Computed values

[HSE06] ErAs [Fm-3m], holes: maximum power factor per unit relaxation time (PF/τ) at 300 K = 1.8 ×10¹⁰ W/(m K² s), maximum power factor per unit relaxation time (PF/τ) at 600 K = 5.5 ×10¹⁰ W/(m K² s), maximum power factor per unit relaxation time (PF/τ) at 900 K = 9.8 ×10¹⁰ W/(m K² s)
[r2SCAN+U] LiSrUBr6 [P-31c]: spacing between the uppermost valence band and the next one of like spin = 0.00 eV, separation of the valence-band edges of the two spin channels = 2.31 eV
[r2SCAN+U+rVV10] Mn₃K₂Cl₈ [No. 12], temp. 300 K: intragranular κ_lat along the a axis (grain size 100 nm) = 0.89 W/mK, lattice thermal conductivity along the b axis within a single 100 nm grain = 1.0 W/mK, c-axis κph within one 100 nm crystallite = 1.2 W/mK
[r2SCAN + spin-orbit coupling] As2P [C2/m], holes (remark: The undoped crystal's own electrons and holes change the coefficient by 10 μV/K or more up to 10¹⁸ per cm³ at 900 K, and the second set's often at heavier doping and lower temperature too. Those values hang on the gap, and on giving electrons and holes the same relaxation time. r2SCAN usually makes a gap too narrow. HSE06 gives these bands a gap of 1.47 eV): S at carrier concentration 1e+18 cm⁻³ and T = 600 K = 631 μV/K, S at carrier concentration 1e+19 cm⁻³ and T = 600 K = 434 μV/K, S at carrier concentration 1e+20 cm⁻³ and T = 600 K = 242 μV/K, S at carrier concentration 1e+21 cm⁻³ and T = 600 K = 85 μV/K
[r2SCAN] Zn₃CdB₆O₁₃ [No. 160]: average volume per atom = 9.3 A^3/atom
[r2SCAN+rVV10 with HSE06 band edges] CuYBaTe₃ [No. 63], Mg_Cu defect: ε(+1/0) − Ev = 1.13 eV, donor ionization energy (+1/0) = 0.03 eV
[r2SCAN] CaLaMg [P4/nmm], (100) surface, ending in CaLaMg over CaLaMg: surface energy σ = 0.73 J/m^2
[r2SCAN+rVV10] Ca9Sb3N2 [P-3m1]: modulus of elasticity in shear = 38.6 GPa, Young's modulus of elasticity = 92.3 GPa, Poisson's ratio = 0.20, crystallographic density Dx = 3.61 g/cm3, modulus of hydrostatic compression = 50.6 GPa, elastic anisotropy (universal index) = 0.23
[r2SCAN+U+rVV10] WRb₂Br₆ [No. 12]: Pugh's ratio B/G = 3.01, longitudinal sound velocity = 2.30 km/s, shear-wave speed cs = 1.10 km/s, average sound velocity = 1.24 km/s, ΘD = 117 K, amorphous limit of the lattice thermal conductivity = 0.25 W/mK
[r2SCAN+rVV10] AlPd₂Ba₂ [No. 166]: mean Bader charge on barium atoms = 0.78 e, mean Bader charge on palladium atoms = -1.47 e, mean Bader charge on aluminum atoms = 1.39 e
[rigid-ion Morse (force field)] Zn₆GeO₈ [No. 225]: ν_VRH = 0.257, longitudinal sound speed in the polycrystalline material = 6.537 km/s, transverse acoustic velocity vT in polycrystalline form = 3.739 km/s, Debye temperature from elastic wave velocities = 579.9 K
[r2SCAN] MoRh [P4/mmm], (110) surface, 5.8 Å film: work function = 4.51 eV
[r2SCAN] IrK₂CsO₄ [No. 139]: hole eff. mass (ab plane) = 9.7 m₀, effective mass of holes in the c direction = 46 m₀
[HSE06] hexagonal La₂O₃, Al_La–Si_La center: ε(+2/+1) − Ev = 0.77 eV, ε(+1/-1) − Ev = 4.43 eV
[HSE06] SnPb₃Te₄ [No. 221], inner-shell 4f7/2 electrons of Pb atoms: EB referred to the valence-band maximum (VBM) = 136.46 eV
[r2SCAN] FeScSi₂ [No. 55]: scandium 3d density of states at the Fermi energy per eV per scandium atom = 0.52, iron 3d density of states at the Fermi energy per eV per iron atom = 0.78, silicon 3p density of states at the Fermi energy per eV per silicon atom = 0.18